Calculations on interstitial silicon (Si_i) in orthorhombic distrontium silicide with r2SCAN with HSE06 band edges yield a (2+/+) defect level above the top of the valence band of 0.30 eV and a (2+/+) defect level below the bottom of the conduction band of 0.51 eV.
Calculations on antisite antimony on the tellurium sublattice (Sb_Te) in AlCdSbTe [#160] with r2SCAN+rVV10 with HSE06 band edges yield a (0/−) defect level above the top of the valence band of 0.18 eV and a (0/−) defect level below the bottom of the conduction band of 1.59 eV.